[PET-OMat-S (machine-learned potential)] Ni3PtPd3Al [C2/c, #15]: unit cell volume (Z = 4) = 431.4 Å³
[GGA-PBEsol] Au3Ge [Fm-3m, #225]: unit cell volume (16 atoms) = 280.7 Å³